According to r2SCAN+SOC, trigonal VZr3Ti2N6 in P-3m1 has a unit cell volume of 127.7 Å³ and a number of formula units Z of 1.